Computed values

## LaVO$_{4}$ (P4/nbm)
DFT-r2SCAN results
fixed-lattice el-ph contribution to dE_g/dT at 300 K: -0.86 meV/K
explicit (electron-phonon) part of the zero-point shift of E$_{g}$: -493 meV
constant-volume vibrational band-gap renormalisation at 300 K: -641 meV

## Na$_{3}$LaNd$_{2}$Te$_{6}$ (C2/m)
DFT-r2SCAN results
remark: 4f levels left out
fixed-lattice el-ph contribution to dE_g/dT at 300 K: -0.36 meV/K
explicit (electron-phonon) part of the zero-point shift of E$_{g}$: -75 meV
constant-volume vibrational band-gap renormalisation at 300 K: -151 meV

## chalcopyrite CdSiSb$_{2}$
DFT-r2SCAN results
fixed-lattice el-ph contribution to dE_g/dT at 300 K: -0.17 meV/K
explicit (electron-phonon) part of the zero-point shift of E$_{g}$: -22 meV
constant-volume vibrational band-gap renormalisation at 300 K: -60 meV

## monoclinic As$_{2}$Se$_{3}$
DFT-r2SCAN results
fixed-lattice el-ph contribution to dE_g/dT at 300 K: -0.74 meV/K
explicit (electron-phonon) part of the zero-point shift of E$_{g}$: -93 meV
constant-volume vibrational band-gap renormalisation at 300 K: -260 meV

## ordered Sn$_{0.25}$Ge$_{0.75}$O$_{2}$ (Immm)
DFT-r2SCAN results
dE_g/dT at 300 K: -0.52 meV/K
zero-point renormalisation (ZPR) of E$_{g}$: -452 meV
total bandgap shift (zero-point + thermal) at 300 K: -521 meV
E$_{g}$(300 K) − E$_{g}$(0 K): -69 meV
⟨ε$_{∞}$⟩: 4.10

## ZnSiAsP (I2$_{1}$2$_{1}$2$_{1}$)
DFT-r2SCAN results
lattice dilation term of the bandgap temperature coefficient at 300 K: 0.01 meV/K
zero-point lattice expansion (ZPLE) contribution to the band gap ZPR: 8 meV
band gap shift at 300 K due to zero-point and thermal lattice expansion: 9 meV

## cubic double perovskite Ba$_{2}$ZnWO$_{6}$
DFT-r2SCAN results
dE_g/dT at 300 K: -0.53 meV/K
zero-point renormalisation (ZPR) of E$_{g}$: -469 meV
total bandgap shift (zero-point + thermal) at 300 K: -544 meV
E$_{g}$(300 K) − E$_{g}$(0 K): -75 meV
⟨ε$_{∞}$⟩: 4.60

## MgSnSb2 (I-42d)
DFT-r2SCAN results
lattice dilation term of the bandgap temperature coefficient at 300 K: -0.06 meV/K
zero-point lattice expansion (ZPLE) contribution to the band gap ZPR: -15 meV
band gap shift at 300 K due to zero-point and thermal lattice expansion: -23 meV